First-principles data

r²SCAN predicts that the strontium copper phosphide SrCuP₂ in Cmcm, No. 63 has an energy above the convex hull of 90 meV/atom, a cohesive energy (E_coh) of 3.81 eV per atom, a DOS(EF) of 0.26 per eV per atom, an unrenormalised electronic heat capacity coefficient of 2.40 mJ/(mol K²) and a volumetric mass density of 4.72 g/cc.
r²SCAN predicts that the iridium gold silicide Ir₂AuSi₄ in R3̄m, No. 166 has an energy above the convex hull of 130 meV/atom, a cohesive energy (E_coh) of 5.57 eV per atom, a DOS(EF) of 0.34 per eV per atom, an unrenormalised electronic heat capacity coefficient of 5.60 mJ/(mol K²), a volumetric mass density of 10.25 g/cc and a spin-orbit-corrected formation energy per atom of -0.378 eV per atom.
Experiment gives ZrAl (Cmcm) a density of 5.022 g/cm³ (X-ray density). r²SCAN predicts that ZrAl in Pbcm has an energy above the convex hull of 43 meV/atom, a cohesive energy (E_coh) of 5.14 eV per atom, a DOS(EF) of 0.54 per eV per atom, an unrenormalised electronic heat capacity coefficient of 2.52 mJ/(mol K²) and a volumetric mass density of 5.00 g/cc.
r²SCAN predicts that intermetallic Ti₃MoNi in Cmcm, No. 63 has an energy above the convex hull of 16 meV/atom, a cohesive energy (E_coh) of 5.07 eV per atom, a DOS(EF) of 0.82 per eV per atom, an unrenormalised electronic heat capacity coefficient of 9.60 mJ/(mol K²) and a volumetric mass density of 6.66 g/cc.
r²SCAN gives Li2Pt in P6/mmm an energy above the convex hull of 0.0 meV/atom, a cohesive energy (E_coh) of 3.50 eV per atom, a DOS(EF) of 0.22 per eV per atom, an unrenormalised electronic heat capacity coefficient of 1.56 mJ/(mol K²), a volumetric mass density of 8.68 g/cc and a spin-orbit-corrected formation energy per atom of -0.531 eV per atom.
r²SCAN predicts that intermetallic MgPd₃Ga₂ in P3̄m1, No. 164 has an energy above the convex hull of 24 meV/atom, a cohesive energy (E_coh) of 3.95 eV per atom, a DOS(EF) of 0.36 per eV per atom, an unrenormalised electronic heat capacity coefficient of 5.04 mJ/(mol K²) and a volumetric mass density of 9.04 g/cc.
r²SCAN predicts that intermetallic YRh₇ in Fm3̄m, No. 225 has an energy above the convex hull of 47 meV/atom, a cohesive energy (E_coh) of 5.53 eV per atom, a DOS(EF) of 0.87 per eV per atom, an unrenormalised electronic heat capacity coefficient of 16.48 mJ/(mol K²) and a volumetric mass density of 11.36 g/cc.
r²SCAN predicts that Ti6VSn in Amm2 has an energy above the convex hull of 67 meV/atom, a cohesive energy (E_coh) of 4.61 eV per atom, a DOS(EF) of 0.89 per eV per atom, an unrenormalised electronic heat capacity coefficient of 16.72 mJ/(mol K²), a volumetric mass density of 5.38 g/cc and a spin-orbit-corrected formation energy per atom of -0.108 eV per atom.
r2SCAN+rVV10 gives the copper chromium tin telluride CuCrSnTe₄ in Imma, No. 74 an energy above the convex hull of 25 meV/atom, a cohesive energy (E_coh) of 3.32 eV per atom, a DOS(EF) of 0.22 per eV per atom, an unrenormalised electronic heat capacity coefficient of 3.57 mJ/(mol K²), a volumetric mass density of 6.46 g/cc and a spin-orbit-corrected formation energy per atom of -0.267 eV per atom.
r²SCAN predicts that Rh2SnTe in P21/c has an energy above the convex hull of 27 meV/atom, a cohesive energy (E_coh) of 4.54 eV per atom, a DOS(EF) of 0.42 per eV per atom, an unrenormalised electronic heat capacity coefficient of 3.96 mJ/(mol K²), a volumetric mass density of 9.95 g/cc and a spin-orbit-corrected formation energy per atom of -0.428 eV per atom.
r²SCAN predicts that intermetallic Mg₃Hf₂ in R3̄m, No. 166 has an energy above the convex hull of 39 meV/atom, a cohesive energy (E_coh) of 3.54 eV per atom, a DOS(EF) of 0.40 per eV per atom, an unrenormalised electronic heat capacity coefficient of 4.75 mJ/(mol K²), a volumetric mass density of 6.30 g/cc and a spin-orbit-corrected formation energy per atom of 0.032 eV per atom.
r²SCAN predicts that intermetallic ZrTi₄Ru in C2/m, No. 12 has an energy above the convex hull of 38 meV/atom, a cohesive energy (E_coh) of 5.38 eV per atom, a DOS(EF) of 0.89 per eV per atom, an unrenormalised electronic heat capacity coefficient of 12.66 mJ/(mol K²) and a volumetric mass density of 6.16 g/cc.